Computed values

DFT (r2SCAN) gives a-GeSe (atomic ratio Ge:Se = 45:55) (remark: a learned potential made the glass) a dielectric constant κ (static) of 18.364.
r2SCAN+D4 gives beta-As2Te3 (R-3m) an elongation of the Wulff polyhedron of 1, a particle flatness (Wulff model) of 1.59, a surface area fraction of the dominant form on the equilibrium crystal shape of 32 %, a weighted surface energy of the Wulff shape of 0.22 J m⁻², a formation energy of a 5 nm nanoparticle of 0.067 eV per atom and a sphericity of the Wulff shape of 0.91.